DFT (LDA) predicts that tetragonal MgCu2GeSe4 in I-42m, #121 has a cell volume (Z = 2) of 353.0 Å³.